DFT results

DFT-r2SCAN run on FeOsO4 (Cmmm) finished: largest atomic moment = 3.71 μB, magnetisation = 0.44 T, lead of parallel spins over the best other order = 32 meV per magnetic atom